At the DD-RSH-CAM level, a native thorium interstitial in ThNF [R-3m] (remark: further charges may be stable) shows a charge-state transition level (0/+1) referenced to the VBM of 2.89 eV and a donor ionization energy (0/+1) of 1.04 eV. At the r2SCAN level, Ca3ScIn4 [P4/mmm] shows a product of resistivity and electron mean free path along the least favourable axis of 20.5 ×10⁻¹⁶ Ω m². At the r2SCAN+rVV10 with HSE06 band edges level, the arsenic vacancy in Sr3Al2As4 [C2/c] (Wyckoff position 8f (0.16, 0.08, 0.57), at the chemical potential limit most favorable to the defect) (remark: further charges may be stable) shows a formation energy (EF = Eg/2) of 1.77 eV. At the r2SCAN level, K2ThCu2S4 [C2/m] shows a volume per atom of 23.1 Å3/atom. According to r2SCAN+rVV10, Rb4PaU3S12 [Im-3m] has a density of states effective mass for electrons of 7.0 mₑ, a NC (300 K) of 4.6e+20 cm^-3, an energy separation to the next conduction band of the same spin of 0.00 eV, a hole effective mass of 0.62 mₑ, a mdh* of 3.0 mₑ and a NV (300 K) of 1.3e+20 cm^-3. According to r2SCAN, Cd2Zn3S5 [R3m] has a wavenumber of the lowest-lying optical phonon at the Brillouin zone centre (negative if imaginary) of 31.81 cm-1, an isotropic average of the lattice thermal conductivity tensor at 300 K of 7.350 W/(m·K), a κph(300 K) perpendicular to the c axis of 8.496 W/(m·K) and a Tr(κL)/3 at 300 K with zero isotopic mass variance of 7.595 W/(m·K). According to r2SCAN, SrAgP3O9 [P-1] has a P–O nearest-neighbor distance of 1.48 Å, an Ag–O nearest-neighbor distance of 2.38 Å and a Sr–O nearest-neighbor distance of 2.48 Å. According to r2SCAN, wurtzite-stannite MgCu2SiSe4 (+2.25% shear, axes [010] and [100]) has an average nearest-neighbor distance ⟨dNN⟩ of 2.357 Å, a shortest Si nearest-neighbour distance of 2.295 Å and a maximum distance from Si to its first-shell neighbors of 2.302 Å. According to r2SCAN+SOC, CaLaON [P4/mmm] (remark: The undoped crystal's own electrons and holes change the coefficient by 10 μV/K or more up to 10¹⁹ per cm³ at 600 K and up to 10²⁰ at 900 K, and the second set's often at heavier doping and lower temperature too. Those values, of which some even have their sign reversed, hang on the gap, and on giving electrons and holes the same relaxation time. r2SCAN usually makes a gap too narrow. HSE06 gives these bands a gap of 0.90 eV) has an intrinsic a-axis conductivity per unit relaxation time (σa/τ) at T = 300 K of 0.0068 ×10¹⁸ per Ω m s, an intrinsic a-axis conductivity per unit relaxation time (σa/τ) at T = 600 K of 0.33 ×10¹⁸ per Ω m s, an intrinsic a-axis conductivity per unit relaxation time (σa/τ) at T = 900 K of 1.6 ×10¹⁸ per Ω m s, a σc/τ (undoped, 300 K) of 0.0013 ×10¹⁸ per Ω m s, a σc/τ (undoped, 600 K) of 0.060 ×10¹⁸ per Ω m s and a σc/τ (undoped, 900 K) of 0.32 ×10¹⁸ per Ω m s. At the r2SCAN+rVV10 level, VSeS [P63mc] (remark: the magnetic order is undecided) shows a largest atom-resolved magnetic moment of 0.95 Bohr magnetons, a Js of 0.00 T and an energetic preference for ferromagnetism over the lowest-lying alternative ordering of -1 meV per magnetic atom. According to LDA, Sc2SbSe [P-6m2] has an average DOS within approximately ±0.2 eV of the Fermi level of 0.482 states/eV per atom, a mean magnitude of the group velocity on the Fermi surface of 4.152 10⁵ m/s, a modulus of rigidity (Hill average) of 49.83 GPa, a VRH Young's modulus of 124.6 GPa, a single-crystal elastic constant C11 of 123.5 GPa and a single-crystal elastic constant C12 of 46.23 GPa. According to r2SCAN, Nb4VW3 [Pmmn] has a calculated band gap including spin-orbit coupling of 0.00 eV.